| Compound | Space group | System | Functional | 0–0 transition energy for hole capture starting from charge state -1 [eV] | Reorganization energy for hole capture by the q = -1 defect [eV] | ⟨ħω⟩ (h⁺ capture, initial q = -1) [meV] | Lower bound on the Huang–Rhys factor S for hole capture in charge state -1 | ΔEb (classical, nonradiative hole capture, q = -1) [eV] | PL peak position for radiative hole capture by the -1 charge state [eV] |
|---|---|---|---|---|---|---|---|---|---|
| zinc-blende GaP | F-43m | interstitial P | r2SCAN with HSE06 band edges | 1.34 | 0.29 | 30 | 9.9 | 0.93 | 1.04 |